{"formula": "Cd4TeS3", "sg": "R3m", "case": "holes", "xc": "HSE06+SOC", "thermoelectric power at 600 K and a carrier density of 1e+18 cm⁻³ [uV/K]": 280, "thermoelectric power at 600 K and a carrier density of 1e+19 cm⁻³ [uV/K]": 271, "thermoelectric power at 600 K and a carrier density of 1e+20 cm⁻³ [uV/K]": 90}